DFT results

Na4RuH6 (R-3c), at 300 K by r2SCAN meta-GGA -> size of cubic forces relative to harmonic forces in per cent for classical thermal motion 22
Al2Si4O10(O2) (No. 2), at 600 K by r2SCAN+rVV10 -> size of cubic forces relative to harmonic forces in per cent for classical thermal motion 18, % of heat-carrying phonon scattering from 4ph processes 16, coherence contribution to lattice thermal conductivity in percent 9
delta-Lu6UO12, at 600 K by r2SCAN meta-GGA -> size of cubic forces relative to harmonic forces in per cent for classical thermal motion 19, % of heat-carrying phonon scattering from 4ph processes 22, coherence contribution to lattice thermal conductivity in percent 24
double perovskite La2MgZrO6, at 300 K by r2SCAN meta-GGA -> size of cubic forces relative to harmonic forces in per cent for classical thermal motion 14, % of heat-carrying phonon scattering from 4ph processes 6, coherence contribution to lattice thermal conductivity in percent 12
LiSr3Be3(BO3)3F4 (R3m), at 600 K by r2SCAN meta-GGA -> size of cubic forces relative to harmonic forces in per cent for classical thermal motion 19, % of heat-carrying phonon scattering from 4ph processes 24, coherence contribution to lattice thermal conductivity in percent 48
CrV3Se6 (P-1), at 300 K by r2SCAN meta-GGA -> size of cubic forces relative to harmonic forces in per cent for classical thermal motion 20, % of heat-carrying phonon scattering from 4ph processes 10, coherence contribution to lattice thermal conductivity in percent 13
Mg2Al2Se5 (P-3m1), at 600 K by r2SCAN+rVV10 -> size of cubic forces relative to harmonic forces in per cent for classical thermal motion 28, % of heat-carrying phonon scattering from 4ph processes 14, coherence contribution to lattice thermal conductivity in percent 6
Mg5Ni3O8 (No. 166), at 600 K by r2SCAN+U -> size of cubic forces relative to harmonic forces in per cent for classical thermal motion 20, % of heat-carrying phonon scattering from 4ph processes 11
Ag2Ga2TeS3 (No. 5), at 300 K by r2SCAN meta-GGA -> size of cubic forces relative to harmonic forces in per cent for classical thermal motion 22, % of heat-carrying phonon scattering from 4ph processes 23, coherence contribution to lattice thermal conductivity in percent 19
Cs2NaFeF6 (No. 225), at 300 K by r2SCAN+U -> size of cubic forces relative to harmonic forces in per cent for classical thermal motion 28, % of heat-carrying phonon scattering from 4ph processes 15, coherence contribution to lattice thermal conductivity in percent 10
Pb2CdTeO6 (No. 15), at 300 K by r2SCAN meta-GGA -> size of cubic forces relative to harmonic forces in per cent for classical thermal motion 15, % of heat-carrying phonon scattering from 4ph processes 14, coherence contribution to lattice thermal conductivity in percent 33
K3BP2 (C2/c), at 300 K by r2SCAN+rVV10 -> size of cubic forces relative to harmonic forces in per cent for classical thermal motion 23, % of heat-carrying phonon scattering from 4ph processes 18, coherence contribution to lattice thermal conductivity in percent 24
LiCaGaN2 (No. 14), at 300 K by r2SCAN meta-GGA -> size of cubic forces relative to harmonic forces in per cent for classical thermal motion 16, % of heat-carrying phonon scattering from 4ph processes 4, coherence contribution to lattice thermal conductivity in percent 5
InSiS3 (No. 12), at 300 K by r2SCAN+rVV10 -> size of cubic forces relative to harmonic forces in per cent for classical thermal motion 16, % of heat-carrying phonon scattering from 4ph processes 21, coherence contribution to lattice thermal conductivity in percent 5
Ba3Al2As4 (No. 62), at 300 K by r2SCAN+rVV10 -> size of cubic forces relative to harmonic forces in per cent for classical thermal motion 20, % of heat-carrying phonon scattering from 4ph processes 5, coherence contribution to lattice thermal conductivity in percent 12
Sr3Al3TaSi2O14 (P321), at 300 K by r2SCAN meta-GGA -> size of cubic forces relative to harmonic forces in per cent for classical thermal motion 14, % of heat-carrying phonon scattering from 4ph processes 9, coherence contribution to lattice thermal conductivity in percent 18
double perovskite Y2CoMnO6, at 300 K by r2SCAN+U -> size of cubic forces relative to harmonic forces in per cent for classical thermal motion 14, % of heat-carrying phonon scattering from 4ph processes 5, coherence contribution to lattice thermal conductivity in percent 7
ordered In0.875Ga0.125P (No. 216), at 300 K by r2SCAN+rVV10 -> size of cubic forces relative to harmonic forces in per cent for classical thermal motion 17, % of heat-carrying phonon scattering from 4ph processes 25
HfTaVO6 (No. 102), at 600 K by r2SCAN+U -> size of cubic forces relative to harmonic forces in per cent for classical thermal motion 20, % of heat-carrying phonon scattering from 4ph processes 11, coherence contribution to lattice thermal conductivity in percent 18
AcTiAsO2 (No. 63), at 300 K by r2SCAN meta-GGA -> size of cubic forces relative to harmonic forces in per cent for classical thermal motion 17, % of heat-carrying phonon scattering from 4ph processes 19, coherence contribution to lattice thermal conductivity in percent 5
Cd3BeTe4 (I-42m), at 300 K by r2SCAN+rVV10 -> size of cubic forces relative to harmonic forces in per cent for classical thermal motion 22, % of heat-carrying phonon scattering from 4ph processes 21, coherence contribution to lattice thermal conductivity in percent 2
Cu3AsSe2S2 (No. 42), at 300 K by r2SCAN meta-GGA -> size of cubic forces relative to harmonic forces in per cent for classical thermal motion 25, % of heat-carrying phonon scattering from 4ph processes 12, coherence contribution to lattice thermal conductivity in percent 3
Ca5FeSi6O18 (No. 2), at 600 K by r2SCAN+U -> size of cubic forces relative to harmonic forces in per cent for classical thermal motion 19, % of heat-carrying phonon scattering from 4ph processes 19, coherence contribution to lattice thermal conductivity in percent 44
Sr2ZnBiAs (No. 11), at 300 K by r2SCAN+rVV10 -> size of cubic forces relative to harmonic forces in per cent for classical thermal motion 21, % of heat-carrying phonon scattering from 4ph processes 10, coherence contribution to lattice thermal conductivity in percent 6